compound & space group & theory & magnetic moment per formula unit [μB] \\
\hline
Cu2Ti4O9 & #12 & r²SCAN & 0.00 \\
Ba8PtP2 & #12 & r²SCAN & 1.94 \\